First-principles data

Q: What does r2SCAN meta-GGA give for tetragonal barium silver antimonide (BaAg4Sb2) (P4_2/mnm, no. 136)?
A: The convex hull distance ΔE_hull is 46 meV/atom, the energy of cohesion is 3.03 eV per atom, the Fermi-level density of states is 0.22 per eV per atom, the band value of the electronic specific heat coefficient is 3.64 mJ/(mol K²), the density ρ is 7.93 g/cm³ and the SOC-corrected formation energy is -0.370 eV per atom.

Q: What does r2SCAN meta-GGA give for Mg2Ir3Sn (R-3m)?
A: The convex hull distance ΔE_hull is 235 meV/atom, the energy of cohesion is 4.87 eV per atom, the Fermi-level density of states is 0.61 per eV per atom, the band value of the electronic specific heat coefficient is 8.64 mJ/(mol K²), the density ρ is 11.73 g/cm³ and the SOC-corrected formation energy is -0.197 eV per atom.

Q: What does r2SCAN meta-GGA give for tetragonal Fe-Co-Pt compound FeCoPt6 (P4/mmm, no. 123)?
A: The convex hull distance ΔE_hull is 2 meV/atom, the energy of cohesion is 5.65 eV per atom, the Fermi-level density of states is 0.82 per eV per atom, the band value of the electronic specific heat coefficient is 15.52 mJ/(mol K²), the density ρ is 18.33 g/cm³ and the SOC-corrected formation energy is -0.198 eV per atom.

Task: estimate the r2SCAN meta-GGA result for monoclinic cerium yttrium thorium sulfide (Ce3Y2ThS6) (C2/m, no. 12).
Answer: convex hull distance ΔE_hull 8 meV/atom, energy of cohesion 5.92 eV per atom, Fermi-level density of states 0.68 per eV per atom, band value of the electronic specific heat coefficient 19.3 mJ/(mol K²), density ρ 6.13 g/cm³ and SOC-corrected formation energy -2.263 eV per atom

Q: What does r²SCAN+rVV10 give for rhombohedral sodium silver neptunium sulfide (NaAg2Np3S8) (R3m, no. 160)?
A: The convex hull distance ΔE_hull is 92 meV/atom, the energy of cohesion is 4.64 eV per atom, the Fermi-level density of states is 0.21 per eV per atom, the band value of the electronic specific heat coefficient is 6.9 mJ/(mol K²), the density ρ is 5.80 g/cm³ and the SOC-corrected formation energy is -1.291 eV per atom.

Q: What does r2SCAN meta-GGA give for Mg2IrSi2 (P4/mbm)?
A: The convex hull distance ΔE_hull is 9 meV/atom, the energy of cohesion is 4.48 eV per atom, the Fermi-level density of states is 0.13 per eV per atom, the band value of the electronic specific heat coefficient is 1.60 mJ/(mol K²), the density ρ is 6.14 g/cm³ and the SOC-corrected formation energy is -0.499 eV per atom.

Q: What does r²SCAN+rVV10 give for orthorhombic PdSiTe4 (Cmc2_1, no. 36)?
A: The convex hull distance ΔE_hull is 84 meV/atom, the energy of cohesion is 3.35 eV per atom, the Fermi-level density of states is 0.29 per eV per atom, the band value of the electronic specific heat coefficient is 4.14 mJ/(mol K²), the density ρ is 6.35 g/cm³ and the SOC-corrected formation energy is -0.127 eV per atom.

Q: What does r²SCAN+rVV10 give for orthorhombic francium copper chromium selenide (Fr2CuCrSe4) (Fddd, no. 70)?
A: The convex hull distance ΔE_hull is 40 meV/atom, the Fermi-level density of states is 0.56 per eV per atom, the band value of the electronic specific heat coefficient is 10.48 mJ/(mol K²), the density ρ is 5.65 g/cm³ and the SOC-corrected formation energy is -0.859 eV per atom.

Task: estimate the r2SCAN meta-GGA result for tetragonal Ru-Al-Sn compound Ru3Al2Sn (P4/mmm, no. 123).
Answer: convex hull distance ΔE_hull 29 meV/atom, energy of cohesion 5.38 eV per atom, Fermi-level density of states 0.70 per eV per atom, band value of the electronic specific heat coefficient 9.90 mJ/(mol K²), density ρ 9.22 g/cm³ and SOC-corrected formation energy -0.485 eV per atom

Task: estimate the r2SCAN meta-GGA result for Ce3ThU2N6 (C2/m).
Answer: convex hull distance ΔE_hull 6 meV/atom, energy of cohesion 6.45 eV per atom, Fermi-level density of states 0.64 per eV per atom, band value of the electronic specific heat coefficient 18.0 mJ/(mol K²), density ρ 10.48 g/cm³ and SOC-corrected formation energy -1.679 eV per atom

Q: What does r2SCAN meta-GGA give for tetragonal lanthanum scandium rhodium arsenide (La2ScRh4As3) (P-4m2, no. 115)?
A: The convex hull distance ΔE_hull is 76 meV/atom, the energy of cohesion is 5.34 eV per atom, the Fermi-level density of states is 0.60 per eV per atom, the band value of the electronic specific heat coefficient is 14.1 mJ/(mol K²) and the density ρ is 8.41 g/cm³.

Task: estimate the r2SCAN meta-GGA result for orthorhombic gold indium silicide (Au3In2Si) (Cmcm, no. 63).
Answer: convex hull distance ΔE_hull 40 meV/atom, energy of cohesion 3.44 eV per atom, Fermi-level density of states 0.26 per eV per atom, band value of the electronic specific heat coefficient 3.66 mJ/(mol K²), density ρ 11.49 g/cm³ and SOC-corrected formation energy -0.169 eV per atom

Q: What does r2SCAN meta-GGA give for hexagonal magnesium iridium antimonide (Mg2IrSb) (P6_3/mmc, no. 194)?
A: The convex hull distance ΔE_hull is 9 meV/atom, the energy of cohesion is 3.73 eV per atom, the Fermi-level density of states is 0.22 per eV per atom, the band value of the electronic specific heat coefficient is 2.04 mJ/(mol K²), the density ρ is 7.92 g/cm³ and the SOC-corrected formation energy is -0.445 eV per atom.

Task: estimate the r2SCAN meta-GGA result for tetragonal Ni2EuSi2N (I4/mmm, no. 139).
Answer: convex hull distance ΔE_hull 6 meV/atom, energy of cohesion 5.16 eV per atom, Fermi-level density of states 0.36 per eV per atom, band value of the electronic specific heat coefficient 5.16 mJ/(mol K²) and density ρ 6.70 g/cm³

Task: estimate the r2SCAN meta-GGA result for La5Ru2In (I4/mcm).
Answer: convex hull distance ΔE_hull 38 meV/atom, energy of cohesion 4.73 eV per atom, Fermi-level density of states 0.98 per eV per atom, band value of the electronic specific heat coefficient 18.48 mJ/(mol K²) and density ρ 7.18 g/cm³

Q: What does r2SCAN meta-GGA give for tetragonal calcium rhodium gallium phosphide (CaRh2GaP) (I4mm, no. 107)?
A: The convex hull distance ΔE_hull is 0.0 meV/atom, the energy of cohesion is 4.86 eV per atom, the Fermi-level density of states is 0.27 per eV per atom, the band value of the electronic specific heat coefficient is 3.20 mJ/(mol K²) and the density ρ is 6.81 g/cm³.